First-principles data

crystal, space group, theory, remark, magnetic moment [μB per formula unit]
CPbTh3, Pm-3m, DFT (PBEsol), -, 0.00
Ga5MnZr, P4/mmm, DFT (r2SCAN), -, 0.00
N4Sc4Zr, R-3m, r²SCANh, -, 0.00
Au2BaGeSe4, C222_1, r²SCAN+rVV10, -, 0.00
Na3H5O2(SO4)2, P-1, DFT (PBE), -, 0.00
H6K2LiMn, P-3m1, DFT (PBEsol), -, 2.0
CsFe2S3, Cmcm, DFT (r2SCAN), -, 0.00
C12H24MnN6O2S4, P21/c, r²SCAN+rVV10, another spin order may be lower, 5.00
Ba2LaRuO6, R-3, DFT (r2SCAN), other calculations of this phase find no net moment, 3.0
Bi2Al2Te5, P-3m1, vdW-DF-cx, -, 0.00
O6PbY2Zr, C2, DFT (r2SCAN), -, 0.00
ScZn12, I4/mmm, DFT (PBE), -, 0.00